Simulation summary

Formula, Space group, Theory, Result
CaBi2ZrS6, R-3m, r2SCAN, unit cell volume (hexagonal axes) 768.9 Å³; number of atoms in the cell 30
Ba3Bi2Sb4, C2/m, r2SCAN+rVV10, unit cell volume 669.1 Å³; number of atoms in the cell 18